With PET-OMat-S (machine-learned potential), we obtain for the Cu_Ni defect in NiRu5 in #155 (sublattice concentration 1/4) a substitution energy of 0.49 eV.